Calculated properties

| formula | space group | case | functional | AMSET-calculated electron mobility μ$_e$ at 600 K [cm²/Vs] | AMSET electron mobility along the second-best axis at 600 K [cm²/Vs] | fraction of electron scattering due to polar phonons in the pure crystal at 600 K [%] | electron POP scattering rate at 600 K (undoped crystal) [per ps] | electron mobility at n = 10¹⁹ cm⁻³ and 600 K (AMSET) [cm²/Vs] | electrical conductivity at an electron concentration of 10¹⁹ cm⁻³ and 600 K (AMSET) [S/cm] |
|---|---|---|---|---|---|---|---|---|---|
| 2H-BaNiO3 | P63/mmc | temperature: 600, bands: hse06, carriers: electrons, doping: 19 | AMSET without the carriers' screening of phonons (r2SCAN's bands fitted to HSE06's, with spin-orbit coupling) | 1 | 0.0 | 99 | 947.9 | 1 | 1 |